Simulation summary

Task: estimate the r²SCAN+rVV10 result for AlBS3 [Cmc21, #36] (for T = 600 K).
Answer: median MFP of heat-carrying phonons 33 nm, median phonon group velocity (heat-carrying modes) 4.2 km/s and median τ of heat-carrying phonons 6.8 ps

Task: estimate the r2SCAN result for Ca4MgSi2N6 [Fddd] (at 600 K).
Answer: median MFP of heat-carrying phonons 2.0 nm, median phonon group velocity (heat-carrying modes) 3.3 km/s and median τ of heat-carrying phonons 0.60 ps

Q: What does r²SCAN+rVV10 give for SrAl2Se4 [Cccm, #66] (for T = 300 K)?
A: The median MFP of heat-carrying phonons is 20 nm, the median phonon group velocity (heat-carrying modes) is 2.0 km/s and the median τ of heat-carrying phonons is 9.9 ps.

Q: What does r²SCAN+rVV10 give for Mg5Te4S [I-4m2, #119] (for T = 300 K)?
A: The median MFP of heat-carrying phonons is 86 nm, the median phonon group velocity (heat-carrying modes) is 1.9 km/s and the median τ of heat-carrying phonons is 44 ps.

Task: estimate the r2SCAN result for B2 VRu [Pm-3m] (at 600 K).
Answer: median MFP of heat-carrying phonons 4.8 nm, median phonon group velocity (heat-carrying modes) 2.4 km/s and median τ of heat-carrying phonons 2.1 ps

Q: What does r2SCAN give for Sr2B2O5 [P21/c] (at 600 K)?
A: The median MFP of heat-carrying phonons is 10 nm, the median phonon group velocity (heat-carrying modes) is 2.8 km/s and the median τ of heat-carrying phonons is 3.7 ps.

Task: estimate the r2SCAN result for SrLaON [R3m, #160] (for T = 600 K).
Answer: median MFP of heat-carrying phonons 6.9 nm, median phonon group velocity (heat-carrying modes) 2.8 km/s and median τ of heat-carrying phonons 2.5 ps

Q: What does r²SCAN+U give for FeSc2SnO6 [P1, #1] (for T = 300 K)?
A: The median MFP of heat-carrying phonons is 53 nm, the median phonon group velocity (heat-carrying modes) is 3.5 km/s and the median τ of heat-carrying phonons is 12 ps.